defect chalcopyrite manganese selenogallate by r2SCAN, with HSE06's ε∞ => largest coupling of a longitudinal thickness vibration 0.1 %, largest longitudinal piezoelectric voltage coefficient 15.7 mV m/N, largest harvesting figure e31,f²/ε 0.1 GPa, largest coupling of a shear thickness vibration 0.2 %